monoclinic ZrO2 (P21/c), Ta on Zr's site next to interstitial O | HSE | net spin moment (charge +2): 1 μB | net spin moment (charge -1): 0 μB